Formula, Space group, Method, Remark, Result
tetragonal U₂Ta, I4/mmm, DFT-r2SCAN, -, unit cell volume (6 atoms) 118.3 Å³; volume per atom 19.71 Å³
triclinic C₁₁H₁₈N₂O₂, P1̄, r2SCAN+rVV10, -, unit cell volume (Z = 2) 522.1 Å³
orthorhombic Pd₂CdAuZn, Cmcm, DFT-r2SCAN, -, unit cell volume (20 atoms) 318.4 Å³
hexagonal VPtSi, P6̄2m, DFT-PBE, not the ground state, unit cell volume 129.6 Å³; number of formula units Z 3